Ag2Ba2Se3 [C2/m, monoclinic] | r2SCAN+rVV10 | formation energy: -1.41 eV/atom
CdSnTe2 [P63mc, hexagonal] | optPBE-vdW | formation energy: -0.22 eV/atom
CdSr2O3 [Imm2, orthorhombic] | SevenNet-l3i5 (machine-learned potential) | formation energy: -2.16 eV/atom
VNi5 [C2/m] | RPA@r2SCAN | formation energy: -0.13 eV/atom
Ag3CuSr2 [Fmmm, orthorhombic] | r2SCAN | formation energy: -0.20 eV/atom
Mg2CaBaP2F2 [P4/nmm, tetragonal] | r2SCAN | formation energy: -2.25 eV/atom
SnLaBO5 [P31, trigonal] | HSE06 | formation energy: -2.51 eV/atom
GaNi4Fe3 [I4/mmm, tetragonal] | r2SCAN | formation energy: -0.16 eV/atom
Sn3PtNb12 [Pmmm, orthorhombic] | r2SCAN | formation energy: -0.27 eV/atom
MoTaSnS6 [P3m1, trigonal] | PET-OMat-S (machine-learned potential) (remark: doubtful: it includes the strain energy of another functional's geometry) | formation energy: -0.60 eV/atom
Sn3CsCl8 [Cm, monoclinic] | r2SCAN+rVV10 | formation energy: -1.34 eV/atom
V2Hg3O6 [P21/c, monoclinic] | r2SCAN | formation energy: -1.71 eV/atom